Calculated properties

RuGe (space group P6_3/mmc, hexagonal) by DFT-PBE → volume of the conventional unit cell 75.52 Å³, number of formula units Z 2
Bi (space group P4/nmm) by DFT-r2SCAN (remark: doubtful) → volume of the conventional unit cell 68.93 Å³, number of atoms in the cell 2
ordered Mg0.5Cd0.25Zn0.25S (space group P3m1, trigonal) by DFT-PBEsol → volume of the conventional unit cell (8 atoms) 177.9 Å³
Ba3SrHf4O12 (space group Amm2) by PET-MAD-S 1.6 (machine-learned potential) → volume of the conventional unit cell 574.5 Å³, number of atoms in the cell 40
YGaSnSi (space group P4/mmm, tetragonal) by DFT-PBEsol → volume of the conventional unit cell (8 atoms) 163.6 Å³, volume per atom 20.45 Å³
Ru (space group Im-3m) by CHGNet 0.3.0 (machine-learned potential) → volume of the conventional unit cell 28.56 Å³, number of atoms in the cell 2
Sc5P4As (space group Immm, orthorhombic) by DFT-r2SCAN → volume of the conventional unit cell 382.8 Å³, number of formula units Z 2
BeB2O4 (space group Cc) by DFT-r2SCAN → volume of the conventional unit cell 398.7 Å³, number of formula units Z 8
YNb3Al8 (space group R3m, rhombohedral) by SOGGA → volume of the conventional unit cell (hexagonal axes) 594.1 Å³, number of formula units Z 3
Cd2AsCl (space group P3m1) by DFT-PBE → volume of the conventional unit cell 126.2 Å³, number of formula units Z 1
ZrS2 (zirconium(IV) sulfide) (space group R-3m, rhombohedral) by rVV10 → volume of the conventional unit cell (hexagonal axes) 420.2 Å³, number of atoms in the cell 18
Ni5Cu3 (space group R-3m) by DFT-r2SCAN → volume of the conventional unit cell (hexagonal axes) 259.9 Å³, number of formula units Z 3
In2BiO2 (space group Fmmm) by DFT-HSE06 → volume of the conventional unit cell 380.8 Å³, number of formula units Z 4
LiInTe2 (lithium indium telluride) (space group I4/mcm, tetragonal) by PET-MAD-S 1.6 (machine-learned potential) → volume of the conventional unit cell (Z = 4) 473.9 Å³
Sr2FePdO6 (space group R-3, rhombohedral) by DFT-r2SCAN → volume of the conventional unit cell (hexagonal axes, 30 atoms) 352.5 Å³, volume per atom 11.75 Å³
HoNi9In2 (space group P4/mbm, tetragonal) by DFT-PBE → volume of the conventional unit cell 325.4 Å³, number of atoms in the cell 24, volume per atom 13.56 Å³